Computed values

r2SCAN gives Ca8Zn2Al (space group Immm) (remark: metallic, and in good metals electrons carry most of the heat) a P-wave velocity VP of 4.20 km s⁻¹, a speed of sound (transverse waves) of 2.27 km s⁻¹, an average acoustic velocity of 2.54 km s⁻¹, a ΘD of 239 K and a glass limit of κ_lat of 0.49 W/(m·K).